r²SCAN+D3(BJ) gives TiSi4C5 (No. 156) a theoretical band gap of 1.2 eV.
HSE06+SOC gives electrons in SnTe (R3m) a Seebeck coefficient (1e+20 cm⁻³ doping, 900 K) of -224 μV/K and a Seebeck coefficient (1e+21 cm⁻³ doping, 900 K) of -140 μV/K.